Simulation summary

| Formula | Symmetry | Theory | Result |
|---|---|---|---|
| InLiO | P4/mmm | WC | unit cell volume 40.47 Å³; number of atoms in the cell 3; volume per atom 13.49 Å³ |
| La2TiFeO6 | P4/mmm | DFT (PBE) | volume of the conventional unit cell (Z = 1) 121.2 Å³ |